Computed values

formula & symmetry & theory & result \\
\hline
rhombohedral SrCdO2 (strontium cadmium oxide) & R-3m & PBE & conventional cell volume (hexagonal axes) 187.2 Å³; number of atoms in the cell 12 \\
monoclinic La$_{6}$Pd$_{2}$C & P2$_{1}$/c, no. 14 & r2SCAN & unit cell volume (18 atoms) 527.8 Å³; volume per atom 29.32 Å³ \\
cubic TiFe$_{2}$Pb & Fm-3m, no. 225 & PET-OMat-S (machine-learned potential) & unit cell volume 231.5 Å³; number of atoms in the cell 16; volume per atom 14.47 Å³ \\
Sr2HfTiO6 & P4cc & r2SCAN & cell volume V 258.0 Å³; number of formula units Z 2; volume per atom 12.90 Å³ \\
rhombohedral BaSrPI & R-3m, no. 166 & r2SCAN & unit cell volume (hexagonal axes, 24 atoms) 905.3 Å³; volume per atom 37.72 Å³ \\
LiPt2Al & Fm-3m & PBE & unit-cell volume (16 atoms) 217.8 Å³; volume per atom 13.61 Å³ \\
Cs2CuYBr6 & Fm-3m & PBEsol & cell volume V 1261 Å³; number of atoms in the cell 40 \\
orthorhombic Sc$_{2}$O$_{2}$ICl & Pmmn, no. 59 & HSE06+D3 & conventional cell volume 239.2 Å³; number of atoms in the cell 12; volume per atom 19.93 Å³ \\
tetragonal Cd$_{2}$ZnTe$_{3}$ & I-4m2, no. 119 & BLYP & volume of the unit cell 437.5 Å³; number of formula units Z 2 \\
monoclinic Ca$_{2}$InIrO$_{6}$ & P2$_{1}$/c, no. 14 & r2SCAN & cell volume 244.8 Å³; number of atoms in the cell 20; volume per atom 12.24 Å³ \\
rhombohedral Li$_{5}$SrSi$_{2}$ & R-3m, no. 166 & r2SCAN & unit cell volume (hexagonal axes) 436.8 Å³; number of atoms in the cell 24; volume per atom 18.20 Å³ \\
PbZrO3 & P4mm & r2SCAN & unit cell volume 73.14 Å³; number of atoms in the cell 5 \\
orthorhombic Cd$_{3}$PbTe$_{4}$ & Pmm2, no. 25 & PBEsol & unit cell volume 296.1 Å³; number of formula units Z 1 \\
monoclinic Ba$_{3}$SrAg$_{4}$Se$_{6}$ & Cm, no. 8 & r2SCAN & cell volume V (28 atoms) 782.2 Å³ \\
Fe2CuPdN & P4/mmm & SevenNet-l3i5 (machine-learned potential) & volume of the conventional unit cell (Z = 1) 57.49 Å³ \\
orthorhombic CdZn$_{4}$S$_{3}$Te$_{2}$ & Imm2, no. 44 & r2SCAN & volume of the conventional unit cell 480.9 Å³; number of formula units Z 2; volume per atom 24.05 Å³ \\
ScSbS3 & P21/m & rVV10 & unit cell volume (10 atoms) 238.3 Å³ \\
tetragonal Ba$_{8}$HfTi$_{7}$O$_{24}$ & I4mm, no. 107 & HSE06 & unit-cell volume (80 atoms) 1045 Å³; volume per atom 13.06 Å³ \\
trigonal Ni$_{2}$MnO$_{6}$ & P-31m, no. 162 & r2SCAN+rVV10 & unit cell volume 89.10 Å³; number of atoms in the cell 9 \\
triclinic MgCr$_{2}$SiO$_{6}$ & P-1, no. 2 & r2SCAN+U & volume of the unit cell 199.0 Å³; number of atoms in the cell 20 \\
rhombohedral Cu$_{5}$Sn & R32, no. 155 & PET-OMat-S (machine-learned potential) & cell volume (hexagonal axes, Z = 3) 244.4 Å³ \\
calcium oxide (CaO) & - & revPBE+D3(BJ) & unit cell volume 109.1 Å³; number of atoms in the cell 8 \\
cubic Er$_{3}$Ir$_{4}$Ge$_{13}$ & Pm-3n, no. 223 & r2SCAN & cell volume V (Z = 2) 716.8 Å³ \\
orthorhombic Ga$_{5}$PSb$_{4}$ & Imm2, no. 44 & MACE-MPA-0 (machine-learned potential) & unit cell volume (20 atoms) 554.4 Å³ \\
enargite Cu$_{3}$AsS$_{4}$ & - & HSE06+D3 & conventional cell volume (16 atoms) 281.4 Å³ \\
Ca2Pt2Zn3 & C2/m & r2SCAN & unit-cell volume 274.1 Å³; number of formula units Z 2 \\
Sr2ZrSnO6 & I4/m & rigid-ion Morse (force field) & cell volume V (20 atoms) 275.0 Å³ \\
orthorhombic CuInSTe & I2$_{1}$2$_{1}$2$_{1}$, no. 24 & rev-vdW-DF2 & cell volume 419.5 Å³; number of atoms in the cell 16 \\
hexagonal SnGe & P6$_{3}$/mmc, no. 194 & GFN1-xTB (tight binding) & cell volume V 85.35 Å³; number of formula units Z 2 \\
rhombohedral CsRb$_{2}$Na$_{3}$Sb$_{2}$ & R-3m, no. 166 & PBEsol+D3(BJ) & cell volume (hexagonal axes) 921.0 Å³; number of formula units Z 3 \\
tetragonal BaHgPH & P4/nmm, no. 129 & PBEsol & conventional cell volume 168.4 Å³; number of atoms in the cell 8 \\
monoclinic K$_{4}$AgAuSb$_{2}$ & C2/m, no. 12 & PET-MAD-S 1.6 (machine-learned potential) & volume of the conventional unit cell 544.3 Å³; number of atoms in the cell 16 \\